rhombohedral Lu2C3N6 (space group R-3c, rhombohedral), 4d core orbital of lutetium, reference: lutetium, in space group 194
functional: r2SCAN
binding energy shift: -0.51 eV
initial state part of the shift: -2.47 eV
screening part of the shift: 1.96 eV